Calculations on SrMg2SbBi in P3m1 with MS-B86bl yield a directionally averaged hole effective mass (harmonic mean) of 0.178 mₑ.

Calculations on monoclinic BaUTiO₆ in P2₁/c with r2SCAN yield an elastic modulus c46 of -2.9 GPa.

Calculations on tetragonal Pd₇SnP₂Te₂ in I4/mmm with PBEsol yield a C33 of 203.0 GPa, a C44 of 31.40 GPa and a ν_VRH of 0.346.

Calculations on a NaCl-type InTe(110)/hexagonal BaAgP(101̄2) junction, lattice match 4 with r2SCAN+rVV10 yield a minimum atom–atom distance between film and substrate of 2.52 Å and an interfacial dipole shift of 1.35 eV.

Calculations on cubic VMn₃C in Pm3̄m (j: 0.85, double counting: fixed, bands: r2scan, kelvin: 600) with r2SCAN+DMFT at 600 K with J = 0.85 eV and a fixed double counting, paramagnetic yield a paramagnetic DMFT band gap of 0.0 eV, a largest screened local moment along one axis from paramagnetic DMFT of 1.27 Bohr magnetons and a maximum instantaneous local moment along a single axis (DMFT) of 2.44 Bohr magnetons.

Calculations on YCoC in P42/mmc (at 600 K) with r2SCAN yield a median group velocity of heat-carrying phonons along the direction of lowest thermal conductivity of 1.7 km/s and a median τph (heat carriers, lowest-κ direction) of 12 ps.

Calculations on TaRh8 in I4/mmm with r2SCAN yield a wavelength of the dip in R(λ) of 530 nm and a R_min at the reflectivity dip of 63 %.

Calculations on electron carriers in rhombohedral SrGa₂O(BO₃)₂ in R32 with r2SCAN with spin–orbit coupling yield a Seebeck coefficient S at T = 600 K and doping concentration 1e+18 cm⁻³ of -507 uV/K, a Seebeck coefficient S at T = 600 K and doping concentration 1e+19 cm⁻³ of -311 uV/K and a Seebeck coefficient S at T = 600 K and doping concentration 1e+20 cm⁻³ of -134 uV/K.

Calculations on trigonal KPbCeCl₆ in P3̄1c with HSE06 yield a calculated band gap Eg of 4.86 eV.

With r2SCAN+rVV10, we obtain for Hg4ZnTeSe4 in I-4m2 an elongation of the equilibrium crystal shape of 1, an ECS flatness of 1.37, a surface area fraction of the dominant form on the equilibrium crystal shape of 44 %, a weighted surface energy γ̄ (Wulff shape) of 0.295 J m⁻², an energy of formation of a 5 nm nanocrystal of -0.243 eV atom⁻¹ and a Wadell sphericity of the Wulff polyhedron of 0.90.

Calculations on tetragonal Ra₂Cu₂CmNbO₈ in P4/mmm with r2SCAN shifted to the HSE06 gap yield a long-wavelength index of refraction of 2.36, an ion-clamped dielectric constant of 5.57, a real refractive index (589 nm) of 2.67, a long-wavelength Δn of 0.334, a double refraction for 589 nm light of 0.659 and an energy at which direct absorption first reaches 1 per micrometre of 2.14 eV.

Calculations on monoclinic La₃Mg₂Sb₆ in C2/m with r2SCAN+rVV10 yield a DOS at the Fermi level (SOC included) of 0.13 per eV per atom.

With r2SCAN+D3, we obtain for L21 Co₂FeGe a volume per atom of 11.4 A^3/atom.

Calculations on a Te atom occupying a Si lattice site (Te_Si) in cubic Bi₄Si₃O₁₂ (bismuth orthosilicate) in I4̄3d (1 of 6 replaced) with r2SCAN yield an average bond length at the dopant site (4 nearest neighbors) of 1.969 Å and a volume change per atom of 4.148 %.

Calculations on a face-centered cubic Pd(100)/cubic SrTiO₃(100) junction with r2SCAN+rVV10 (remark: this method failed a lab check: work of separation) yield an interface separation energy of 1.87 J m⁻².

With PET-OMAD-S (machine-learned potential), we obtain for rhombohedral Mg₂Zn₅S₇ in R3m a compression modulus of 69 GPa.

Calculations on YbSc2Bi in Cmcm with r2SCAN+rVV10 yield a product of resistivity and electron mean free path along the least favourable axis of 172 ×10⁻¹⁶ Ω m².

Calculations on a neutral missing Zr atom (v_Zr) in hexagonal HfZr₂ in P6/mmm (36-atom simulation cell) with r2SCAN yield an average outward displacement of the defect's nearest neighbors of -0.153 Å and a largest displacement of a host atom of 0.569 Å.

With HSE06, we obtain for a Co atom occupying a Cu lattice site (Co_Cu) in tetragonal CuAl₃P₂Se₂ in P4̄m2 a (+/0) defect level above the top of the valence band of 1.09 eV and a (+/0) defect level below the bottom of the conduction band of 0.82 eV.

Calculations on a neutral S vacancy in V5S4 in I4/m (S-rich) with r2SCAN yield a formation energy before relaxation of 4.09 eV and a change in total magnetic moment of 1 Bohr magnetons.

With r2SCAN+U, we obtain for rhombohedral NiPdRh₂O₆ in R3 a net magnetic moment μ of 0.00 μB/atom.

Calculations on Ba2OS in R-3m with r2SCAN+rVV10 yield an electron mass m* in the basal (ab) plane of 0.47 mₑ and an electron mass parallel to the c-axis of 0.51 mₑ.

With HSE06 with spin–orbit coupling, we obtain for hexagonal LaTeF in P6₃/mmc an intrinsic conductivity per unit relaxation time (σ/τ) at T = 900 K of 0.00074 ×10¹⁸ per Ω m s.

With HSE06, we obtain for the complex formed by a Li atom occupying a Be lattice site and a F atom occupying an O lattice site (Li_Be–F_O) in wurtzite beryllium monoxide an Eb for (F_O–Li_Be)• formed from F_O• + Li_Be× (> 0 is attractive) of 0.58 eV, an Eb for (F_O–Li_Be)× formed from F_O• + Li_Be′ (> 0 is attractive) of 1.24 eV and an Eb for (F_O–Li_Be)′′ formed from F_O′ + Li_Be′ (> 0 is attractive) of -0.25 eV.